First-principles data

PBEsol predicts that AgCuHgSnTe$_{4}$ in #82 has an elastic modulus C$_{44}$ of 23.06 GPa, a polycrystalline Poisson's ratio ν (Hill average) of 0.350, a speed of sound (longitudinal, polycrystalline) of 3.225 km/s, a transverse acoustic velocity v$_{T}$ in polycrystalline form of 1.550 km/s and an elastic-constant Debye temperature T$_{D}$ of 165.0 K.

PBEsol gives LaPtSb in #194 an elastic modulus C$_{44}$ of 37.27 GPa, a polycrystalline Poisson's ratio ν (Hill average) of 0.344, a speed of sound (longitudinal, polycrystalline) of 3.740 km/s, a transverse acoustic velocity v$_{T}$ in polycrystalline form of 1.826 km/s and an elastic-constant Debye temperature T$_{D}$ of 209.9 K.

MACE-MPA-0+D3(BJ) (machine-learned potential) gives BiLiSr in #194 an elastic modulus C$_{44}$ of 32.44 GPa, a polycrystalline Poisson's ratio ν (Hill average) of 0.183, a speed of sound (longitudinal, polycrystalline) of 3.462 km/s, a transverse acoustic velocity v$_{T}$ in polycrystalline form of 2.157 km/s and an elastic-constant Debye temperature T$_{D}$ of 233.7 K.

PBEsol gives AsFrKNa in #164 an elastic modulus C$_{44}$ of 4.19 GPa, a polycrystalline Poisson's ratio ν (Hill average) of 0.191, a speed of sound (longitudinal, polycrystalline) of 1.919 km/s, a transverse acoustic velocity v$_{T}$ in polycrystalline form of 1.187 km/s and an elastic-constant Debye temperature T$_{D}$ of 114.8 K.

PBEsol predicts that AuLiMgZr in #216 has an elastic modulus C$_{44}$ of 81.23 GPa, a polycrystalline Poisson's ratio ν (Hill average) of 0.242, a speed of sound (longitudinal, polycrystalline) of 4.764 km/s, a transverse acoustic velocity v$_{T}$ in polycrystalline form of 2.780 km/s and an elastic-constant Debye temperature T$_{D}$ of 353.9 K.